We ran r²SCAN+rVV10 on YZrSb [P4/nmm] and found that its absorption of a small sphere in water (400 to 700 nm) is 14 μm²/μm³ and its absorption of a small sphere in water (700 to 1350 nm) is 7.5 μm²/μm³.

When SnBiAs [C2/m] is calculated with r²SCAN+rVV10, the absorption of a small sphere in water (400 to 700 nm) is 10 μm²/μm³ and the absorption of a small sphere in water (700 to 1350 nm) is 6.0 μm²/μm³.

When La3Rh3Sn [Cmcm] is calculated with r2SCAN meta-GGA, the absorption of a small sphere in water (400 to 700 nm) is 14 μm²/μm³ and the absorption of a small sphere in water (700 to 1350 nm) is 6.1 μm²/μm³.

When sulphotsumoite (Bi3Te2S) is calculated with r²SCAN+rVV10, the absorption of a small sphere in water (400 to 700 nm) is 5.9 μm²/μm³ and the absorption of a small sphere in water (700 to 1350 nm) is 1.9 μm²/μm³.